According to the Wannier-Mott model (on r²SCAN's masses and permittivity), O₃TlY [Ibca] has a Wannier-Mott exciton binding energy of 0.129 eV and a Wannier-Mott exciton radius of 11.1 Å.